Compound & Space group & Case & Method & Result \\
\hline
Ir3MnCa2 & #166 & (10-11) face, top layer a half-occupied layer of Ir, then Ca & DFT (r2SCAN) & Δz of surface Ir (positive away from the slab center) -0.22 Å \\
AuKF6 & #166 & (11-20) face, top layer 2 F, then KAuF2 & DFT (r2SCAN) & Δz of surface F (positive away from the slab center) 0.05 Å \\
Na2Gd2Ti3O10 & I4/mmm & (001) surface, ending in Na over O & DFT (r2SCAN) & Δz of surface Na (positive away from the slab center) -0.07 Å \\
lacunar spinel V4GaSe8 & #216 & (110) face, top layer Se, then Se and V & DFT (r2SCAN) & Δz of surface Se (positive away from the slab center) 0.12 Å \\